Computed values

crystal & symmetry & system & experiment & functional & remark & result \\
\hline
rhombohedral MgGeBr6 & R3 & ultrathin sheet, 2-layer slab & - & PBE+D3(BJ) & - & energy of cleavage 0.20 J/m2 \\
hexagonal AlTi & P63/mmc & - & AlTi (P4/mmm): shear modulus = 66 GPa, Young's modulus = 176 GPa & MACE-MPA-0 (machine-learned potential) & - & isotropic shear modulus μ (Hill approximation) 51.46 GPa; Young's modulus (Voigt–Reuss–Hill average) 134.7 GPa; elastic stiffness constant C11 152.1 GPa; elastic stiffness constant C12 99.46 GPa; elastic stiffness constant C13 80.01 GPa; elastic stiffness constant C33 247.9 GPa \\
triclinic LiAl(SO4)2 & P1 & - & - & r2SCAN meta-GGA & - & mean atomic volume 11.1 Å3/atom \\
Pr3Co11B4 & P6/mmm & - & ordered moment = 1.7 μB (for Pr, 2 K, 1a site, neutron diffraction), saturation moment per atom = 0.767 μB & GGA-PBE & 4f moments left out & max. atomic moment 1.74 μ_B; saturation magnetisation μ_0M_s 0.38 T; abs(P(EF)) 64 %; FM stabilisation energy against the most favourable competing order 12 meV per magnetic atom \\